Calculated properties

Calculations on IrMnO₄ (Cmmm) with r2SCAN+U yield a highest magnetic moment on any atom of 3.08 Bohr magnetons, a volume magnetization μ0M of 0.40 T, an absolute spin polarisation at the Fermi level of 41 % and a magnetic energy difference ΔE = E_other − EFM (lowest-energy other order) of 29.2 meV per magnetic atom.
With DFT-PBEsol, we obtain for Pd₂FeSe₂ (Ibam) a highest magnetic moment on any atom of 0.71 Bohr magnetons, a volume magnetization μ0M of 0.00 T, an absolute spin polarisation at the Fermi level of 0.00 % and a magnetic energy difference ΔE = E_other − EFM (lowest-energy other order) of -6 meV per magnetic atom.
Calculations on TlTi₆Sb (Amm2) with DFT-r2SCAN yield a highest magnetic moment on any atom of 0.93 Bohr magnetons, a volume magnetization μ0M of 0.00 T and an absolute spin polarisation at the Fermi level of 0.00 %.
With DFT-r2SCAN, we obtain for Al₃Mn₄Ti₂ (P3̄m1) a highest magnetic moment on any atom of 3.11 Bohr magnetons, a volume magnetization μ0M of 0.00 T and an absolute spin polarisation at the Fermi level of 0.00 %.
Calculations on CoMgF₆ (C2/m) with r2SCAN+U yield a highest magnetic moment on any atom of 0.87 Bohr magnetons and a volume magnetization μ0M of 0.00 T.
Calculations on Nb₇Sr₉O₂₄ (R3̄) with DFT-r2SCAN (remark: the magnetic order is undecided) yield a highest magnetic moment on any atom of 0.23 Bohr magnetons, a volume magnetization μ0M of 0.01 T, an absolute spin polarisation at the Fermi level of 23 % and a magnetic energy difference ΔE = E_other − EFM (lowest-energy other order) of 4 meV per magnetic atom.
With r2SCAN+U, we obtain for Sc₂NiO₄ (P1̄) (remark: the magnetic order is undecided) a highest magnetic moment on any atom of 1.68 Bohr magnetons, a volume magnetization μ0M of 0.30 T and a magnetic energy difference ΔE = E_other − EFM (lowest-energy other order) of 0.0 meV per magnetic atom.
Calculations on L10 GaMn (P4/mmm) with r2SCAN+rVV10 yield a highest magnetic moment on any atom of 3.40 Bohr magnetons, a volume magnetization μ0M of 0.00 T, an absolute spin polarisation at the Fermi level of 0.00 % and a magnetic energy difference ΔE = E_other − EFM (lowest-energy other order) of -60 meV per magnetic atom. Experiment gives GaMn (L1_0, P4/mmm) a saturation magnetisation of 0.78 T.
Calculations on VZrSi (P4/nmm) with DFT-r2SCAN (remark: the magnetic order is undecided) yield a highest magnetic moment on any atom of 0.33 Bohr magnetons, a volume magnetization μ0M of 0.00 T, an absolute spin polarisation at the Fermi level of 0.00 % and a magnetic energy difference ΔE = E_other − EFM (lowest-energy other order) of 0.0 meV per magnetic atom.
With r2SCAN+rVV10, we obtain for MnCH₃PO₃·H₂O (Pnma) a highest magnetic moment on any atom of 4.18 Bohr magnetons, a volume magnetization μ0M of 0.00 T and a magnetic energy difference ΔE = E_other − EFM (lowest-energy other order) of -14 meV per magnetic atom.
With DFT-r2SCAN, we obtain for Fe₂LaP₂ (I4/mmm) a highest magnetic moment on any atom of 2.35 Bohr magnetons, a volume magnetization μ0M of 0.00 T, an absolute spin polarisation at the Fermi level of 0.00 % and a magnetic energy difference ΔE = E_other − EFM (lowest-energy other order) of -111 meV per magnetic atom.
Calculations on Ta4MoFe (P4/mmm) with DFT-r2SCAN (remark: the magnetic order is undecided) yield a highest magnetic moment on any atom of 1.64 Bohr magnetons, a volume magnetization μ0M of 0.00 T and an absolute spin polarisation at the Fermi level of 0.00 %.